Calculated properties

When CsPb(BF₄)₃ in Cm is calculated with HSE06, the calculated bandgap is 8.54 eV.
We ran PBEsol on BaPdGe₃ in I4mm (at a pressure of 2 GPa) and found that its calculated bandgap is 0.00 eV.
We ran HSE06 on Lu₂RuO₅ in C2/m and found that its calculated bandgap is 1.99 eV.
When PtSSe in C2/m (+2.4% biaxial strain in the (100) plane) is calculated with rev-vdW-DF2, the calculated bandgap is 0.35 eV.